| formula | symmetry | method | result |
|---|---|---|---|
| CaEu(OH)2Cl2 | P3m1 | HSE06 | calculated smallest direct gap 2.84 eV |
| Ca2Al2Te5 | P-3m1 | r²SCAN | calculated lowest direct band-gap energy E_dir 0.846 eV |